Simulation summary

With AM05, we obtain for rock salt SnTe in Fm-3m a unit cell volume of 250.0 Å³, a number of atoms in the cell of 8 and a volume per atom of 31.25 Å³.
Calculations on rutile NiF<sub>2</sub> in P4<sub>2</sub>/mnm with GGA-PBE yield a unit cell volume of 68.97 Å³ and a number of formula units Z of 2.